Simulation summary

crystal, symmetry, functional, result
nickel aluminum silicide (Ni9Al2Si), "P4/mmm, no. 123", DFT-PBEsol, volume of the conventional unit cell 128.5 Å³; number of formula units Z 1
TaTi3Sb2P2, P3m1, DFT-PBEsol, volume of the conventional unit cell 141.1 Å³; number of atoms in the cell 8
Pb3Ti2O5F4, "I4/mmm, no. 139", MACE-MPA-0+D3(BJ) (machine-learned potential), volume of the conventional unit cell (28 atoms) 368.0 Å³
tin titanium oxide (Sn2TiO4), "P-3m1, no. 164", MACE-MPA-0 (machine-learned potential), volume of the conventional unit cell 241.9 Å³; number of formula units Z 2